DFT results

When orthorhombic Ag2FeLa5 (Pbam, #55) is calculated with r2SCAN meta-GGA, the net magnetic moment is 0.00 μB per formula unit.

When cubic PbTi3 (Pm-3n, #223) is calculated with rMS-RPBEl (remark: another spin order may be lower), the net magnetic moment is 1.87 μB per formula unit.

We ran r2SCAN meta-GGA on cubic Ga3Ti3C (Fd-3m, #227) and found that its net magnetic moment is 0.00 μB per formula unit.

When hexagonal Zn3LuN3 (P63/mmc, #194) is calculated with r2SCAN meta-GGA, the net magnetic moment is 0.00 μB per formula unit.

When hexagonal Rh3Te4 (P63/mmc, #194) is calculated with vdW-DF-cx, the net magnetic moment is 0.00 μB per formula unit.

We ran r2SCAN meta-GGA on orthorhombic AlFe6Zr5 (Immm, #71) and found that its net magnetic moment is 7.7 μB per formula unit.

We ran r2SCAN meta-GGA on Ba2LaCu4Au (R-3m) and found that its net magnetic moment is 0.00 μB per formula unit.

When KCuPtS3 (C2/m) is calculated with r2SCAN meta-GGA, the net magnetic moment is 0.00 μB per formula unit.

We ran r2SCAN meta-GGA on CaNi3Zn8 (C2) and found that its net magnetic moment is 0.00 μB per formula unit.

When tetragonal BeBaI4 (P4/nbm, #125) is calculated with r2SCAN+rVV10, the net magnetic moment is 0.00 μB per formula unit.

When trigonal Sn2BF7 (P3m1, #156) is calculated with r2SCAN+rVV10, the net magnetic moment is 0.00 μB per formula unit.

We ran r2SCAN meta-GGA on orthorhombic ZnNi5Si2 (Cmmm, #65) and found that its net magnetic moment is 0.00 μB per formula unit.

We ran r2SCAN+U on orthorhombic KCrPO4F (Pna21, #33) (remark: the magnetic order is undecided) and found that its net magnetic moment is 3.00 μB per formula unit.

We ran r2SCAN meta-GGA on VMnIr2 (P4/mmm) and found that its net magnetic moment is 0.00 μB per formula unit.

When orthorhombic CoGd5Sb2 (Pnma, #62) is calculated with r2SCAN+rVV10, the net magnetic moment is 38.77 μB per formula unit.

When rhombohedral LuGaB2O6 (R-3, #148) is calculated with HSE06 hybrid DFT, the net magnetic moment is 0.00 μB per formula unit.